Simulation summary

DFT-r2SCAN run on La2InGe2 in P4/mbm, tetragonal finished: real part ε1 of the complex permittivity for 633 nm light = 3.1, ε″(633 nm) = 24
DFT-r2SCAN run on TmIrGe in Pnma, orthorhombic finished: real part ε1 of the complex permittivity for 633 nm light = 6.2, ε″(633 nm) = 14
DFT-r2SCAN run on Sr3PdP4 in Immm, orthorhombic finished: real part ε1 of the complex permittivity for 633 nm light = 5.7, ε″(633 nm) = 3.8
DFT-r2SCAN run on Ag4GaAl2 in P3m1, trigonal finished: real part ε1 of the complex permittivity for 633 nm light = -19, ε″(633 nm) = 26
DFT-r2SCAN run on Ti5Ta2Rh in Fmm2, orthorhombic finished: real part ε1 of the complex permittivity for 633 nm light = -1.8, ε″(633 nm) = 23
DFT-r2SCAN run on Pd4Zn in Fdd2 finished: real part ε1 of the complex permittivity for 633 nm light = -6.4, ε″(633 nm) = 25
r2SCAN+rVV10 run on La7BiBr12 in R-3m finished: real part ε1 of the complex permittivity for 633 nm light = 2.8, ε″(633 nm) = 2.6
DFT-r2SCAN run on ScWB2 in P2/c, monoclinic finished: real part ε1 of the complex permittivity for 633 nm light = 6.7, ε″(633 nm) = 19
DFT-r2SCAN run on V5MoGe2 in P-4m2, tetragonal finished: real part ε1 of the complex permittivity for 633 nm light = 4.1, ε″(633 nm) = 33
DFT-r2SCAN run on Ba2AcPaN4 in P2/m finished: real part ε1 of the complex permittivity for 633 nm light = 7.4, ε″(633 nm) = 2.5
DFT-r2SCAN run on ScZnAl in P63/mmc, hexagonal finished: real part ε1 of the complex permittivity for 633 nm light = -0.94, ε″(633 nm) = 13
DFT-r2SCAN run on Zr2CP in R-3m finished: real part ε1 of the complex permittivity for 633 nm light = 12, ε″(633 nm) = 15
DFT-r2SCAN run on CaY2Pt9 in R-3m finished: real part ε1 of the complex permittivity for 633 nm light = -7.2, ε″(633 nm) = 24
DFT-r2SCAN run on ordered Zr0.5Ti1.5Mo in P4/mmm, tetragonal finished: real part ε1 of the complex permittivity for 633 nm light = -1.9, ε″(633 nm) = 23
DFT-r2SCAN run on Ti2AuAl3 in R-3m finished: real part ε1 of the complex permittivity for 633 nm light = 0.07, ε″(633 nm) = 21
DFT-r2SCAN run on Ti3Se in I-4, tetragonal finished: real part ε1 of the complex permittivity for 633 nm light = -0.59, ε″(633 nm) = 24
DFT-r2SCAN run on Mg3HfPd12 in P4/mmm finished: real part ε1 of the complex permittivity for 633 nm light = 2.6, ε″(633 nm) = 24
DFT-r2SCAN run on TaNi4Cu in F-43m, cubic finished: real part ε1 of the complex permittivity for 633 nm light = -9.8, ε″(633 nm) = 22
DFT-r2SCAN run on YMoRu in Imma finished: real part ε1 of the complex permittivity for 633 nm light = -7.2, ε″(633 nm) = 36
DFT-r2SCAN run on SrMg2 in Imma finished: real part ε1 of the complex permittivity for 633 nm light = -14, ε″(633 nm) = 7.7
DFT-r2SCAN run on Mg14ZnGa in Amm2 finished: real part ε1 of the complex permittivity for 633 nm light = -34, ε″(633 nm) = 13
DFT-r2SCAN run on TaVSi in P4/nmm finished: real part ε1 of the complex permittivity for 633 nm light = 5.9, ε″(633 nm) = 25
DFT-r2SCAN run on NbPt5Al in P4/mmm, tetragonal finished: real part ε1 of the complex permittivity for 633 nm light = 15, ε″(633 nm) = 35
DFT-r2SCAN run on Y5Zn4Ga in P4/mmm, tetragonal finished: real part ε1 of the complex permittivity for 633 nm light = 1.8, ε″(633 nm) = 20
DFT-r2SCAN run on Sr2RhPt3Ga4 in P-4m2 finished: real part ε1 of the complex permittivity for 633 nm light = -7.4, ε″(633 nm) = 17
DFT-r2SCAN run on Heusler Ni2ZrGa in Fm-3m finished: real part ε1 of the complex permittivity for 633 nm light = 7.8, ε″(633 nm) = 20
DFT-r2SCAN run on LaMgPd4Zn2 in R-3m, rhombohedral finished: real part ε1 of the complex permittivity for 633 nm light = -11, ε″(633 nm) = 12
DFT-r2SCAN run on Ti2Rh5P in Pbam finished: real part ε1 of the complex permittivity for 633 nm light = 17, ε″(633 nm) = 28
DFT-r2SCAN run on Cu8Ge2As in Immm finished: real part ε1 of the complex permittivity for 633 nm light = -0.14, ε″(633 nm) = 9.0
DFT-r2SCAN run on LaRh2In in P63/mmc finished: real part ε1 of the complex permittivity for 633 nm light = -0.44, ε″(633 nm) = 23
DFT-r2SCAN run on Sc5Ir4In in P4/mmm, tetragonal finished: real part ε1 of the complex permittivity for 633 nm light = -5.3, ε″(633 nm) = 14
r2SCAN+rVV10 run on Ni3GaTe2 in P63/mmc finished: real part ε1 of the complex permittivity for 633 nm light = 2.7, ε″(633 nm) = 14